[DFT (r2SCAN)] Pt2GaSn in Pnma: imaginary part of the interband dielectric function at 3 eV = 9.3, imaginary part of the interband dielectric function at 5 eV = 9.7
[DFT (r2SCAN)] Al1 C2 S1 Ta4 in P-6m2: imaginary part of the interband dielectric function at 0.5 eV = 77, imaginary part of the interband dielectric function at 0.75 eV = 53, imaginary part of the interband dielectric function at 1 eV = 47, imaginary part of the interband dielectric function at 1.25 eV = 34, imaginary part of the interband dielectric function at 1.5 eV = 26, imaginary part of the interband dielectric function at 2 eV = 19
[DFT (r2SCAN)] Ta2NiPd6 in Fmmm: imaginary part of the interband dielectric function at 3 eV = 19, imaginary part of the interband dielectric function at 5 eV = 9.2
[DFT (r2SCAN)] CaMg3Cu2 in P6/mmm: imaginary part of the interband dielectric function at 0.5 eV = 135, imaginary part of the interband dielectric function at 0.75 eV = 53, imaginary part of the interband dielectric function at 1 eV = 26, imaginary part of the interband dielectric function at 1.25 eV = 15, imaginary part of the interband dielectric function at 1.5 eV = 9.3, imaginary part of the interband dielectric function at 2 eV = 7.6
[r²SCAN+rVV10] As1 Cd1 P1 Sn1 in R3m: imaginary part of the interband dielectric function at 3 eV = 8.6, imaginary part of the interband dielectric function at 5 eV = 14
[DFT (r2SCAN)] Mg6Pt5Au in Cmmm: imaginary part of the interband dielectric function at 0.5 eV = 33, imaginary part of the interband dielectric function at 0.75 eV = 27, imaginary part of the interband dielectric function at 1 eV = 21, imaginary part of the interband dielectric function at 1.25 eV = 18, imaginary part of the interband dielectric function at 1.5 eV = 16, imaginary part of the interband dielectric function at 2 eV = 16
[DFT (r2SCAN)] YRhAl in Pnma: imaginary part of the interband dielectric function at 3 eV = 14, imaginary part of the interband dielectric function at 5 eV = 7.1
[DFT (r2SCAN)] Fe1 Hf1 in Pm-3m: imaginary part of the interband dielectric function at 0.5 eV = 42, imaginary part of the interband dielectric function at 0.75 eV = 32, imaginary part of the interband dielectric function at 1 eV = 30, imaginary part of the interband dielectric function at 1.25 eV = 25, imaginary part of the interband dielectric function at 1.5 eV = 23, imaginary part of the interband dielectric function at 2 eV = 20
[DFT (r2SCAN)] Ag8 Cu2 In1 in C2/m: imaginary part of the interband dielectric function at 0.5 eV = 80, imaginary part of the interband dielectric function at 0.75 eV = 26, imaginary part of the interband dielectric function at 1 eV = 10, imaginary part of the interband dielectric function at 1.25 eV = 5.3, imaginary part of the interband dielectric function at 1.5 eV = 3.2, imaginary part of the interband dielectric function at 2 eV = 1.9
[DFT (r2SCAN)] BaCu4Zn9 in I4/mcm: imaginary part of the interband dielectric function at 0.5 eV = 117, imaginary part of the interband dielectric function at 0.75 eV = 74, imaginary part of the interband dielectric function at 1 eV = 41, imaginary part of the interband dielectric function at 1.25 eV = 27, imaginary part of the interband dielectric function at 1.5 eV = 23, imaginary part of the interband dielectric function at 2 eV = 20
[DFT (r2SCAN)] Si4 Sr3 in Immm: imaginary part of the interband dielectric function at 3 eV = 12, imaginary part of the interband dielectric function at 5 eV = 8.1
[DFT (r2SCAN)] Au5 Bi1 Ca6 in Cmmm: imaginary part of the interband dielectric function at 3 eV = 5.7, imaginary part of the interband dielectric function at 5 eV = 5.6
[DFT (r2SCAN)] Al1 Co1 Ru1 Sc1 in F-43m: imaginary part of the interband dielectric function at 0.5 eV = 58, imaginary part of the interband dielectric function at 0.75 eV = 39, imaginary part of the interband dielectric function at 1 eV = 23, imaginary part of the interband dielectric function at 1.25 eV = 35, imaginary part of the interband dielectric function at 1.5 eV = 35, imaginary part of the interband dielectric function at 2 eV = 11
[DFT (r2SCAN)] Be13 Er1 in Fm-3c: imaginary part of the interband dielectric function at 3 eV = 14, imaginary part of the interband dielectric function at 5 eV = 12
[DFT (r2SCAN)] Ag5 Au5 Zn2 in C2/m: imaginary part of the interband dielectric function at 0.5 eV = 120, imaginary part of the interband dielectric function at 0.75 eV = 50, imaginary part of the interband dielectric function at 1 eV = 21, imaginary part of the interband dielectric function at 1.25 eV = 11, imaginary part of the interband dielectric function at 1.5 eV = 6.9, imaginary part of the interband dielectric function at 2 eV = 3.0
[DFT (r2SCAN)] Ir1 Ni3 Sb8 in P2/m: imaginary part of the interband dielectric function at 0.5 eV = 34, imaginary part of the interband dielectric function at 0.75 eV = 28, imaginary part of the interband dielectric function at 1 eV = 28, imaginary part of the interband dielectric function at 1.25 eV = 25, imaginary part of the interband dielectric function at 1.5 eV = 25, imaginary part of the interband dielectric function at 2 eV = 29